DFT results

With DFT-HSE06, we obtain for LiPF6 (R3) a calculated band gap of 10.68 eV.

Calculations on GaLiBr3 (P2_1/m) with DFT-HSE06 yield a calculated band gap of 4.20 eV.